First-principles data

Sr3Sc(BO3)3 (R-3, no. 148), neutral vacant O site, at (0.03, 0.88, 0.14), Wyckoff 18f, μ_O at the O-rich limit
functional: r2SCAN
ΔEf: 6.62 eV

C2H5N3S3 (Cc, no. 9)
functional: LDA
remark: doubtful: it includes the strain energy of another functional's geometry
formation energy: -0.19 eV per atom

titanium orthosilicate (F-43m, no. 216), substitutional Al impurity at the Si site
functional: HSE06
remark: further charges may be stable
(0/-) charge transition level above the VBM: 0.96 eV
(0/-) charge transition level below the CBM: 4.89 eV

sodium calcium gallium fluoride (NaCa2GaF8) (Cmmm, no. 65)
functional: r2SCAN
number of electrons in occupied 4s states per Ga atom: 0.4
occupied Ga 4s band center relative to the valence band maximum: -4.64 eV
number of electrons in occupied 4p states per Ga atom: 0.5
occupied Ga 4p band center relative to the valence band maximum: -2.78 eV
number of electrons in occupied 2p states per F atom: 5.7
occupied F 2p band center relative to the valence band maximum: -1.07 eV

magnesium mercury selenide (Mg3HgSe4) (Pmn2_1, no. 31), (110) surface plane, outermost layer HgSe, subsurface MgSe, from the bulk band edges
functional: HSE06
surface ionization energy: 6.65 eV

barium tin sulfide (BaSnS2) (Pm, no. 6), absolute temperature 300 K
functional: r²SCAN+rVV10
phonon frequency at which cumulative κ_lat reaches 50% of the total: 49 1/cm
phonon frequency at which cumulative κ_lat reaches 90% of the total: 112 1/cm

potassium lithium tantalum oxide (KLi6TaO6) (R-3m, no. 166), electrons in the conduction band
functional: HSE06 + SOC
highest power factor normalised by the relaxation time at 300 K: 13 ×10¹⁰ W/(m K² s)
highest power factor normalised by the relaxation time at 600 K: 13 ×10¹⁰ W/(m K² s)
highest power factor normalised by the relaxation time at 900 K: 11 ×10¹⁰ W/(m K² s)

intermetallic CaIr2In3 (Cmcm, no. 63)
functional: r2SCAN
hyperbolic bandwidth: 0.00 eV
interband ε2 averaged over 800–2500 nm: 32